DFT results

With DFT (r2SCAN), we obtain for PaGeS<sub>4</sub> (I4<sub>1</sub>/amd) a states at Fermi level with spin-orbit coupling of 0.21 per eV per atom.

Calculations on Ta<sub>3</sub>Al<sub>2</sub>N (P4<sub>1</sub>32) with DFT (r2SCAN) yield a states at Fermi level with spin-orbit coupling of 0.25 per eV per atom and a cohesive energy with spin-orbit coupling of 6.48 eV/atom.

Calculations on Sr<sub>2</sub>AuGa<sub>3</sub>Al<sub>4</sub> (P-4m2) with DFT (r2SCAN) yield a states at Fermi level with spin-orbit coupling of 0.24 per eV per atom.

With DFT (r2SCAN), we obtain for Sr3LaAu4 (Im-3m) a states at Fermi level with spin-orbit coupling of 0.70 per eV per atom.

Calculations on GdPd<sub>2</sub>Au<sub>3</sub> (Imm2) with DFT (r2SCAN) yield a states at Fermi level with spin-orbit coupling of 0.22 per eV per atom.

With DFT (r2SCAN), we obtain for W2MnFe5B2 (P4/mbm) a states at Fermi level with spin-orbit coupling of 0.65 per eV per atom and a cohesive energy with spin-orbit coupling of 5.41 eV/atom.

Calculations on ScMgSn2 (I4/mmm) with DFT (r2SCAN) yield a states at Fermi level with spin-orbit coupling of 0.58 per eV per atom.

With r²SCAN+rVV10, we obtain for La<sub>4</sub>SnTe<sub>2</sub>S (Imma) a states at Fermi level with spin-orbit coupling of 0.45 per eV per atom.

Calculations on PbMnIn<sub>4</sub>S<sub>8</sub> (R3m) with DFT (r2SCAN) yield a states at Fermi level with spin-orbit coupling of 0.11 per eV per atom.

With DFT (r2SCAN), we obtain for Rb2AlU3O12 (R-3m) a states at Fermi level with spin-orbit coupling of 0.38 per eV per atom.

With DFT (r2SCAN), we obtain for YRuSn3 (I4mm) a states at Fermi level with spin-orbit coupling of 0.37 per eV per atom.

With DFT (r2SCAN), we obtain for Y3Mg3CuAuZn (P-6) a states at Fermi level with spin-orbit coupling of 0.78 per eV per atom.

Calculations on LaAuSi<sub>2</sub> (Cmcm) with DFT (r2SCAN) yield a states at Fermi level with spin-orbit coupling of 0.28 per eV per atom.

With DFT (r2SCAN), we obtain for NbIrAl<sub>2</sub> (P4/mmm) a states at Fermi level with spin-orbit coupling of 0.26 per eV per atom and a cohesive energy with spin-orbit coupling of 5.68 eV/atom.

Calculations on Ba8Pt3Au2 (C2/m) with DFT (r2SCAN) yield a states at Fermi level with spin-orbit coupling of 0.51 per eV per atom.

With r²SCAN+rVV10, we obtain for Sr<sub>3</sub>Pt<sub>2</sub>Bi<sub>3</sub> (Cmcm) a states at Fermi level with spin-orbit coupling of 0.31 per eV per atom.

Calculations on HfRhCu (Cmcm) with DFT (r2SCAN) yield a states at Fermi level with spin-orbit coupling of 0.61 per eV per atom and a cohesive energy with spin-orbit coupling of 5.66 eV/atom.

Calculations on Y<sub>2</sub>HfN<sub>3</sub> (Immm) with DFT (r2SCAN) yield a states at Fermi level with spin-orbit coupling of 0.18 per eV per atom and a cohesive energy with spin-orbit coupling of 6.71 eV/atom.

Calculations on Sc<sub>4</sub>AuPSe<sub>2</sub> (P2/m) with DFT (r2SCAN) yield a states at Fermi level with spin-orbit coupling of 0.54 per eV per atom.

Calculations on ordered SnSb<sub>0.8</sub>As<sub>0.2</sub> (I4/mmm) with r²SCAN+rVV10 yield a states at Fermi level with spin-orbit coupling of 0.35 per eV per atom.

Calculations on CoIr<sub>2</sub> (C2/m) with DFT (r2SCAN) yield a states at Fermi level with spin-orbit coupling of 0.87 per eV per atom and a cohesive energy with spin-orbit coupling of 5.78 eV/atom.

With DFT (r2SCAN), we obtain for Pd2Sn4Sb (R-3m) a states at Fermi level with spin-orbit coupling of 0.48 per eV per atom.

Calculations on Hf<sub>3</sub>Mn<sub>2</sub>Ga<sub>6</sub> (Pmmn) with DFT (r2SCAN) yield a states at Fermi level with spin-orbit coupling of 0.50 per eV per atom.

With r²SCAN+rVV10, we obtain for NiPtTe4 (P2/m) a states at Fermi level with spin-orbit coupling of 0.49 per eV per atom.